r2SCAN+rVV10 gives In<sub>2</sub>Sc<sub>4</sub>CaS<sub>8</sub> (Pm) a ΔE<sub>f</sub> of -1.88 eV atom⁻¹.
r2SCAN+rVV10 gives TiSc<sub>3</sub>Ag<sub>3</sub>Te<sub>8</sub> (R-3m) a ΔE<sub>f</sub> of -0.83 eV atom⁻¹.
DFT-r2SCAN gives Bi<sub>2</sub>AlHf<sub>4</sub> (I4/mcm) a ρλ product along the least favorable axis of 30.2 ×10⁻¹⁶ Ω m² and a charge-current spin polarization P<sub>j</sub> of 13 %.
r2SCAN+rVV10 gives hexagonal LaGa<sub>2</sub>(0001)/hexagonal Co(0001) an interfacial work of separation of 3.42 J m⁻², a minimum atom–atom distance between film and substrate of 2.53 Å and a contact potential difference V<sub>CPD</sub> of -0.746 eV.
DFT-r2SCAN predicts that CsNa2OCl (P4/mbm) has a computed band gap of 1.27 eV.
r2SCAN+D3(BJ) gives C<sub>6</sub>H<sub>6</sub>N<sub>2</sub>O<sub>4</sub>S (Cc) (remark: doubtful) an average electron effective mass of 5.43 m_e.
G₀W₀@HSE06 predicts that NiN<sub>2</sub>O<sub>2</sub>F<sub>4</sub> (C2/m) (start: HSE06) has a G0W0 quasiparticle band gap with an HSE06 starting point of 3.74 eV, a minimum spin-conserving direct band gap (HSE06+G0W0) of 3.76 eV, an energy separation between spin-up and spin-down conduction band minima from one-shot GW on HSE06 of 0.00 eV and a VBM exchange splitting ΔE<sub>ex</sub> (G₀W₀/HSE06) of 0.00 eV.
DFT-r2SCAN gives Cu<sub>4</sub>Ba<sub>3</sub>As<sub>4</sub> (C2/m) a density of electronic states at ε<sub>F</sub> of 0.16 per eV per atom.
DFT-r2SCAN predicts that the (010) surface of Be2MoO4 (Pnma) has a surface energy per unit area of 0.56 J m⁻².
WC predicts that Pb substituting for Si in BaSi2 (P4332) (1 in 32) (remark: doubtful: it includes the strain energy of another functional's geometry) has a substitutional energy of 0.67 eV.
DFT-r2SCAN gives Ba2PdInO6 (Fm-3m) a computed energy gap E<sub>g</sub> in the insulating spin channel of 0.60 eV.
DFT-r2SCAN predicts that Au<sub>2</sub>HfMg (Fm-3m) has an unscreened intraband plasma energy of 6.08 eV, a lowest plasmon energy ħω_pl of 12.04 eV, a negative of the ratio of the real to the imaginary part of the permittivity at 633 nm of 0.63, an absorptance averaged over the solar spectrum in the opaque limit of 38 %, a VLT (10 nm film) of 47 % and a ⟨ε<sub>2</sub>^inter⟩ (800–2500 nm) of 25.